First-principles data

1. ZrTaMo2 in Fm-3m: M06-SX cell volume V 282.9 Å³, number of atoms in the cell 16
2. HgMg2S3 in P63mc: GGA-PBE cell volume V 291.9 Å³, number of atoms in the cell 12, volume per atom 24.32 Å³
3. Hf8ON2 in C2/m: r²SCAN+rVV10 cell volume V (Z = 2) 364.8 Å³
4. intermetallic Sc2RhPd in #123: HSE cell volume V (Z = 1) 68.82 Å³
5. intermetallic MgLa4Al in #123: BEEF-vdW cell volume V (6 atoms) 192.1 Å³
6. intermetallic Y2MgPt4Ga3 in #115: r²SCAN cell volume V (Z = 1) 185.4 Å³
7. hexagonal CrSi2: PET-MAD-S 1.6 (machine-learned potential) cell volume V (Z = 3) 105.0 Å³
8. S in P3121: r²SCAN (remark: doubtful: it relaxed to a cell whose proportions differ from the given one's by over 8%) cell volume V (3 atoms) 82.67 Å³
9. Ca2NF in #166: GGA-PBE cell volume V (hexagonal axes) 189.2 Å³, number of atoms in the cell 12
10. GaPO4 in #82: GGA-PBEsol cell volume V 180.8 Å³, number of formula units Z 2
11. polar orthorhombic HfO2 in #29: GGA-PBE cell volume V 134.9 Å³, number of formula units Z 4
12. intermetallic Ti2NbPt in #40: r²SCAN cell volume V 261.3 Å³, number of atoms in the cell 16